Crystal, Symmetry, Theory, Remark, Magnetic moment [μB/formula unit]
Sr3Rh2O9, "R-3c, no. 167", r²SCAN, -, 0.00
Co11Si5, Pm-3m, r²SCAN, another spin order may be lower, 13.74
Cr3Ge, Pm-3n, GGA-PBEsol, -, 0.00
Ti11N13, "Fmmm, no. 69", r²SCAN, -, 0.00
Sr2ZnReO6, "Fm-3m, no. 225", GGA-PBEsol, another spin order may be lower, 0.88
Cu(NH3)Cl, "I213, no. 199", r²SCAN+rVV10, -, 0.00
Bi2MgGeO6, "R3, no. 146", r²SCAN, -, 0.00
terbium vanadate, "I41/amd, no. 141", GGA-PBEsol, other calculations of this phase find no net moment, 6.0
NaTl2ScF6, "Fm-3m, no. 225", r²SCAN, -, 0.00
Ru2Ni3Cu2, "R-3m, no. 166", GGA-PBEsol, another spin order may be lower, 1.64
AlTaCo6, "P4/mmm, no. 123", r²SCAN, another spin order may be lower, 5.75
Sm2ZnGa, "P4/mmm, no. 123", HSE, another spin order may be lower, 11.03
Fe2Ni3Al3, Amm2, GGA-PBEsol, another spin order may be lower, 4.2
EuCu(CO3)2, "C2/c, no. 15", r²SCAN+U, -, 6.0
Pt2SbTe, "R3m, no. 160", r²SCAN+rVV10, -, 0.00
Cu5Al5GeO12, "P2/m, no. 10", r²SCAN+U+rVV10, -, 0.00